DFT results

MACE-MPA-0 (machine-learned potential) gives Ba$_4$Cd$_2$Bi$_3$As [Cm] a unit cell volume of 786.4 Å³ and a number of atoms in the cell of 20. DFT-HSE06 gives NaC$_2$N$_2$Br [C2/m] a unit cell volume (12 atoms) of 232.9 Å³. r2SCAN+SOC predicts that LaNbGe [P4/nmm] has a unit cell volume of 141.7 Å³ and a number of formula units Z of 2. DFT (LDA) predicts that Au (gold) [P6/mmm] has a unit cell volume of 17.75 Å³ and a number of atoms in the cell of 1. DFT-r2SCAN predicts that ordered Sr$_{0.5}$Ca$_{0.5}$Y$_2$O$_4$ [Amm2] has a unit cell volume (28 atoms) of 406.2 Å³. r2SCAN+U predicts that MnTcO$_3$ [R3c] has a unit cell volume (hexagonal axes) of 331.8 Å³ and a number of formula units Z of 6. LAK gives pyrite-type PbO2 [Pa-3] a unit cell volume of 160.8 Å³ and a number of atoms in the cell of 12. DFT-PBEsol gives TaPt3 [Fmmm] a unit cell volume of 245.9 Å³ and a number of formula units Z of 4.